First-principles data

HSE06 with spin–orbit coupling gives n-type carriers in monoclinic Ba3P3N7 (P2/c, No. 13) a Seebeck coefficient S at T = 300 K and doping concentration 1e+18 cm⁻³ of -656 μV K⁻¹, a Seebeck coefficient S at T = 300 K and doping concentration 1e+19 cm⁻³ of -458 μV K⁻¹, a Seebeck coefficient S at T = 300 K and doping concentration 1e+20 cm⁻³ of -262 μV K⁻¹ and a Seebeck coefficient S at T = 300 K and doping concentration 1e+21 cm⁻³ of -84 μV K⁻¹.
r2SCAN gives monoclinic NaPdZr2F11 (C2/m, No. 12) a mean-field ordering temperature of 14 K, a Curie-Weiss temperature θCW of -14 K, a magnon bandwidth of 3.6 meV and a maximum spin wave speed c_max of 3.8 km/s.
PBEsol gives neutral antisite germanium on the cobalt sublattice (14-fold site) in hexagonal FeCo5Ge3 (P63/mcm, No. 193) (36-site supercell) a DOS within ~0.4 eV of EF of 1.034 states/eV per atom, a degree of spin polarisation around EF of -23.53 % and a largest local spin magnetic moment μ_spin of 2.501 μ_B.
PBEsol gives orthorhombic InGa2N2As (Imm2, No. 44) a wavenumber of the lowest-lying optical phonon at the Brillouin zone centre (negative if imaginary) of 62.05 cm⁻¹.
r2SCAN gives trigonal Tl3YAs2O6 (P-3m1, No. 164) an average volume per atom of 18 A^3/atom.
G0W0@r²SCAN gives triclinic Cs2Pt(TeO3)Cl2 (P-1, No. 2) a one-shot GW band gap of 3.94 eV.
r2SCAN predicts that La4Co2Sn (Cc) has a Fermi-level density of states of 0.54 per eV per atom.
r2SCAN gives tetragonal Y3Co2Ga (P4/mmm, No. 123) an average volume per atom of 21 A^3/atom.
r²SCAN+rVV10 gives Pb2US4Br (C2/m) an effective mass of electrons along the crystallographic a axis of 4.8 m_e and a me* along b of 14 m_e.
PET-OMAD-S (machine-learned potential) gives AgCuIn2Se4 (I-4) (+3% shear strain between [001] and [100]) an energy difference ΔE with respect to the unstrained lattice of 1.651 meV atom⁻¹ and a τ_shear of 0.698 GPa.
r2SCAN predicts that L12 Ni3Pd (Pm-3m) has a Ni local moment of 0.88 μ_B and a Pd local moment of 0.31 μ_B.
r2SCAN gives Rh7Ir2 (P-31m) a reflectance at 450 nm of 77 %, a reflectance at 550 nm of 82 %, a reflectance at 633 nm of 81 % and a reflectance at 650 nm of 81 %.
r2SCAN predicts that monoclinic Rb2TlPbF6 (C2, No. 5) has an energy above the convex hull of 95 meV atom⁻¹, an atomization energy per atom of 3.65 eV/atom, a ρ of 5.69 g/cc and a heat of formation with spin-orbit effects included of -2.428 eV/atom.
r2SCAN gives orthorhombic LaRh2Ga3 (Cmcm, No. 63) a ρ of 8.42 g/cc.
r²SCAN with HSE06 band edges predicts that an iodine atom occupying a tellurium lattice site in orthorhombic RhGeTe (Pbca, No. 61) (under the most favorable growth conditions for the defect) (remark: further charges may be stable) has a formation energy (charge +1, Fermi level at VBM) of 0.84 eV and a formation energy (charge 0, Fermi level at VBM) of 1.49 eV.
r²SCAN+U shifted to the HSE06 gap gives triclinic CrVO3 (P1, No. 1) a calculated absorption threshold measured from the band-gap energy of 0.05 eV, an absorption threshold for vertical transitions at α = 10 μm⁻¹ of 3.06 eV, a direct optical absorption coefficient α at λ = 589 nm of 0.00 per μm and an ideal solar cell efficiency for a 0.5 μm thick absorber with direct absorption only of 9.5 %.
HSE06 predicts that a neutral vacancy on the selenium sublattice (site 2 of 2) in triclinic MgCd4S3Se2 (P1, No. 1) (30-site supercell) has a calculated largest gap near EF of 1.995 eV and a calculated highest occupied to lowest unoccupied eigenvalue gap of 1.995 eV.
r2SCAN gives triclinic La2GeO4(CO3) (P-1, No. 2) a second-order elastic constant C24 of 5.8 GPa, a second-order elastic constant C25 of -8.8 GPa, a second-order elastic constant C26 of 10.9 GPa, a second-order elastic constant C34 of 16.9 GPa, a second-order elastic constant C35 of -4.6 GPa and a second-order elastic constant C36 of 2.0 GPa.
rev-vdW-DF2 gives Mg2Cd8S6TeSe3 (Pm) (at 6 GPa) a calculated energy band gap of 0.8 eV.
PBEsol gives tetragonal Al2SiS (I-42d, No. 122) a C13 of 52.48 GPa, a C33 of 103.1 GPa, a C44 of 42.68 GPa, a polycrystalline Poisson's ratio ν (Hill average) of 0.293, a longitudinal wave velocity of the polycrystalline aggregate of 7.168 km/s and a polycrystalline transverse sound velocity of 3.880 km/s.
r²SCAN+rVV10 predicts that monoclinic MnGe2Se4 (P21/m, No. 11) has an interlayer sliding barrier of 8.36 meV Å⁻² and an interlayer sliding barrier (at the harder gap if there are two) of 8.36 meV Å⁻².
MACE-MPA-0 (machine-learned potential) gives Mg2ScTaO6 (R3) a wavenumber of the lowest-lying optical phonon at the Brillouin zone centre (negative if imaginary) of 185.2 cm⁻¹.
PET-OMAD-S (machine-learned potential) gives tetragonal MgSc2Ir (P4/mmm, No. 123) (remark: doubtful: it relaxed to a cell whose proportions differ from the given one's by over 8%) a wavenumber of the lowest-lying optical phonon at the Brillouin zone centre (negative if imaginary) of 137.7 cm⁻¹.
r²SCAN with HSE06 band edges predicts that a magnesium atom occupying an aluminum lattice site in Y3Al5O12 garnet (Wyckoff site 16a, x = 0, y = 0, z = 0) has a photoluminescence linewidth at 300 K for recombination of a conduction-band electron with the defect in charge state 0 of 0.69 eV.
PBEsol gives Ca2CoPt3 (C2/m) a bulk elastic modulus of 136 GPa.
MACE-MPA-0+D3(BJ) (machine-learned potential) predicts that P3S3O2 (I4/mmm) has a wavenumber of the lowest-lying optical phonon at the Brillouin zone centre (negative if imaginary) of -465.5 cm⁻¹.
r2SCAN gives TeOF2 (P21) an energy above the convex hull of 0.0 meV atom⁻¹, an atomization energy per atom of 3.54 eV/atom, a ρ of 4.91 g/cc and a heat of formation with spin-orbit effects included of -1.803 eV/atom.
HSE06 with spin–orbit coupling gives the In0.5625Al0.4375As0.5625P0.4375/indium phosphide heterojunction on InP(001) a conduction band discontinuity ΔEc (positive if higher in the second layer) of -0.321 eV, a valence band discontinuity ΔEv (positive if higher in the first layer) of 0.091 eV, a calculated band gap of the first layer of 1.614 eV and a calculated band gap of the second layer of 1.384 eV.
r2SCAN gives monoclinic MgAlO(PO4) (P21/c, No. 14) (absolute temperature 600 K) an upper cut-off frequency enclosing 50% of the integrated spectral thermal conductivity κ(ω) for 100 nm grains of 86 cm⁻¹ and an upper cut-off frequency enclosing 90% of the integrated spectral thermal conductivity κ(ω) for 100 nm grains of 304 cm⁻¹.
r²SCAN+rVV10 with HSE06 band edges predicts that interstitial Cl in ScOCl (Pmmn) (in the growth that favours it most) has a defect formation enthalpy with the Fermi energy at midgap of 1.07 eV.
MACE-MPA-0 (machine-learned potential) gives tetragonal V3Pd2Pt (P4/mmm, No. 123) a bulk elastic modulus of 196 GPa.
LDA against the same mixture relaxed again predicts that orthorhombic W15IrC16 (Fmm2, No. 42) (compare: mixture) has an E(compound) − E(competing-phase mixture) in DFT-LDA of 61 meV atom⁻¹.